DFT results

When Ac₃ThBi₄ (R3̄m) is calculated with isotropic Eliashberg theory in r²SCAN, the superconducting critical temperature Tc (isotropic Migdal–Eliashberg, r2SCAN) is 0.0 K.